Calculated properties

formula	symmetry	functional	remark	adsorption energy ΔE_ads of H2 dissociated into neighboring fragments, calculated with r2SCAN [eV]
Ti9Fe4Ir3Bi2(001) slab	P4mm	DFT (r2SCAN)	on the Bi side of (001), next to Fe and Ti	0.12